formula	space group	case	theory	remark	result
Y3Pd2Cu4	C2/m	-	r²SCAN	-	nearest neighbours (Cu–Cu) 2.37 Å; nearest neighbours (Pd–Cu) 2.51 Å; nearest neighbours (Y–Pd) 3.00 Å; nearest neighbours (Y–Cu) 3.01 Å
Na2MnNb2O5	R3m, #160	-	r2SCAN+U	-	density 5.43 g/cm³; energy above competing phases 48 meV/atom
(1 0 -1) Y2CuFeO6 surface	P21/c, #14	outermost layer 2 O, subsurface O, from the bulk band edges	HSE	-	surface electron affinity 4.63 eV
K2TbTmS4	P2/m, #10	-	r2SCAN+rVV10	-	electron density of states mass 1.1 m_e; effective density of conduction states at 300 K 3e+19 per cm³; distance to the next conduction band 0.02 eV; hole mass 0.85 m_e; hole density of states mass 1.7 m_e; effective density of valence states at 300 K 5.3e+19 per cm³
Pr4CuO7	C2/m, #12	-	r2SCAN shifted to the HSE06 gap	4f levels left out	onset of direct absorption at 1 per μm 3.40 eV; calculated onset above band gap 0.08 eV; onset of direct absorption at 10 per μm 3.40 eV; direct absorption at 589 nm 0.00 per μm; efficiency of an ideal solar cell 0.5 μm thick by direct absorption 1.7 %
MgNiRuGe	F-43m, #216	-	r²SCAN	-	colour CIELAB (L*) 75; colour CIELAB (a*) 4; colour CIELAB (b*) 3; colour CIELAB (C*) 5
In2Ga3AsP4	R3m	-	MGGAC	-	mean electron effective mass 0.15 electron masses
Y5AsP4	Immm, #71	-	r²SCAN	-	resistivity times mean free path along worst axis 105 ×10⁻¹⁶ Ω m²
Ag2SeO4	Fddd, #70	-	GW (G₀W₀@r2SCAN)	-	quasiparticle weight at valence top 0.76; quasiparticle weight at conduction bottom 0.82
K2Ce2HfS6	C2/m, #12	-	r2SCAN+rVV10	-	volume 28.3 Å³ per atom
MgAlSi	P4/nmm	-	r²SCAN	-	field gradient Vzz (Mg) -1.16 ×10²¹ V/m²; field gradient's asymmetry (Mg) 0.00; quadrupole coupling size (Mg) 5.60 MHz; highest NQR line (Mg) 1.68 MHz; field gradient Vzz (Al) -0.09 ×10²¹ V/m²; field gradient's asymmetry (Al) 0.00
Ba3SrZn4	P4/mmm, #123	-	r²SCAN	-	shear modulus 16.5 GPa; Young's modulus 40.3 GPa; Poisson ratio 0.22; density 4.84 g/cm³; hydrostatic bulk modulus 24.2 GPa; universal anisotropy index 0.13